Computed values

Mo2Fe3Al [P4/mmm] was studied in r2SCAN (remark: another spin order may be lower), where its net magnetic moment equals 3.36 μB/formula unit.
cubic Mn₃Ir [Pm-3m] was studied in PBEsol, where its net magnetic moment equals 0.80 μB/formula unit.
orthorhombic FeNi₅ [Cmmm] was studied in PBEsol, where its net magnetic moment equals 5.77 μB/formula unit.
Within r2SCAN, CdZn4Se5 [I-4m2] is found to have a net magnetic moment of 0.00 μB/formula unit.
Within r²SCAN+rVV10, monoclinic HgGaTe₂I [Cm] is found to have a net magnetic moment of 0.00 μB/formula unit.
hexagonal tungsten ditelluride [P-62c] was studied in r²SCAN+D4, where its net magnetic moment equals 0.00 μB/formula unit.
Within HSE06, tetragonal Nd₂PbO [I-42d] (remark: 4f moments left out) is found to have a net magnetic moment of 0.00 μB/formula unit.
Within r2SCAN, orthorhombic LaAuSe₂ [Pbcm] is found to have a net magnetic moment of 0.00 μB/formula unit.
Within HSE06, monoclinic La₁₂IrNb₃O₂₈ [Pm] (remark: the magnetic order is undecided) is found to have a net magnetic moment of 2.00 μB/formula unit.
Within r2SCAN, MnCu8 [I4/mmm] (remark: not the ground state) is found to have a net magnetic moment of 4.34 μB/formula unit.
Within r²SCAN+rVV10, tetragonal RbPb₂F₅ [I4/mcm] is found to have a net magnetic moment of 0.00 μB/formula unit.
triclinic Hf₂MoO₆ [P-1] was studied in r²SCAN+U, where its net magnetic moment equals 2.00 μB/formula unit.
monoclinic Cu₂SiS₃ was studied in r²SCAN+rVV10, where its net magnetic moment equals 0.00 μB/formula unit.
monoclinic CrMn₂Te₃ [C2/m] was studied in PBE (remark: another spin order may be lower), where its net magnetic moment equals 0.70 μB/formula unit.
Within rSCAN, Cs3NiO2 [P42/mnm] is found to have a net magnetic moment of 1.00 μB/formula unit.
tetragonal Ba₂Hf₂Ge₃O₁₂ [I4₁/acd] was studied in r2SCAN, where its net magnetic moment equals 0.00 μB/formula unit.